Computed values

Task: estimate the HSEsol result for HfNiSb (Pmma).
Answer: calculated band gap 0.00 eV

Task: estimate the HSE result for Li4PaS4 (C2/m).
Answer: calculated band gap 2.46 eV